r2SCAN+U predicts that Sr3Fe2GeO9 (P-3m1, #164) has a local magnetic moment on Fe of 3.54 μB.